DFT results

orthorhombic LuCm3V4O16 (space group C222, #21) by DFT (r2SCAN) → M_tot 7 μB per formula unit, saturation magnetization 0.25 T
tetragonal Zr2Cu3 (space group P4/nmm, #129) by DFT (r2SCAN) → Re(ε) at 633 nm 3.2, imaginary part of the relative permittivity at 633 nm 24